{"formula": "Hf₃NiPdAuAl₃", "sg": "P6̄", "xc": "r2SCAN meta-GGA", "energy above the convex hull [meV per atom]": 24, "cohesive energy (E_coh) [eV/atom]": 5.36, "total DOS at the Fermi energy [per eV per atom]": 0.29, "Sommerfeld parameter γ from the bare DOS at EF [mJ/(mol K²)]": 6.21, "calculated density [g/cm^3]": 10.62, "energy of formation including the spin-orbit interaction [eV/atom]": -0.706}
{"formula": "Y₄Co₂Zn₃", "sg": "P2/m", "xc": "r2SCAN meta-GGA", "energy above the convex hull [meV per atom]": 59, "cohesive energy (E_coh) [eV/atom]": 3.62, "total DOS at the Fermi energy [per eV per atom]": 0.60, "Sommerfeld parameter γ from the bare DOS at EF [mJ/(mol K²)]": 12.69, "calculated density [g/cm^3]": 5.98}
{"formula": "ScNi₂RhB", "sg": "P4/mmm", "xc": "r2SCAN meta-GGA", "energy above the convex hull [meV per atom]": 97, "cohesive energy (E_coh) [eV/atom]": 5.55, "total DOS at the Fermi energy [per eV per atom]": 0.65, "Sommerfeld parameter γ from the bare DOS at EF [mJ/(mol K²)]": 7.65, "calculated density [g/cm^3]": 7.41}
{"formula": "FeCoPt", "sg": "I4mm", "xc": "r2SCAN meta-GGA", "energy above the convex hull [meV per atom]": 64, "cohesive energy (E_coh) [eV/atom]": 5.23, "total DOS at the Fermi energy [per eV per atom]": 0.54, "Sommerfeld parameter γ from the bare DOS at EF [mJ/(mol K²)]": 3.81, "calculated density [g/cm^3]": 13.27, "energy of formation including the spin-orbit interaction [eV/atom]": -0.195}
{"formula": "Ag₃Zn₄F₁₂", "sg": "Im3̄", "xc": "r2SCAN meta-GGA", "energy above the convex hull [meV per atom]": 21, "cohesive energy (E_coh) [eV/atom]": 3.39, "total DOS at the Fermi energy [per eV per atom]": 0.77, "Sommerfeld parameter γ from the bare DOS at EF [mJ/(mol K²)]": 34.4, "calculated density [g/cm^3]": 5.52}
{"formula": "LaScAl₄", "sg": "R3̄m", "xc": "r2SCAN meta-GGA", "energy above the convex hull [meV per atom]": 54, "cohesive energy (E_coh) [eV/atom]": 4.20, "total DOS at the Fermi energy [per eV per atom]": 0.66, "Sommerfeld parameter γ from the bare DOS at EF [mJ/(mol K²)]": 9.36, "calculated density [g/cm^3]": 3.96}
{"formula": "ordered CoIn₀.₂Ga₀.₈", "sg": "P4/mmm", "xc": "r2SCAN meta-GGA", "energy above the convex hull [meV per atom]": 50, "cohesive energy (E_coh) [eV/atom]": 3.84, "total DOS at the Fermi energy [per eV per atom]": 0.26, "Sommerfeld parameter γ from the bare DOS at EF [mJ/(mol K²)]": 1.20, "calculated density [g/cm^3]": 9.23}
{"formula": "Hf₄ZnAl", "sg": "C2/m", "xc": "r2SCAN meta-GGA", "energy above the convex hull [meV per atom]": 31, "cohesive energy (E_coh) [eV/atom]": 5.33, "total DOS at the Fermi energy [per eV per atom]": 0.56, "Sommerfeld parameter γ from the bare DOS at EF [mJ/(mol K²)]": 7.86, "calculated density [g/cm^3]": 11.23, "energy of formation including the spin-orbit interaction [eV/atom]": -0.245}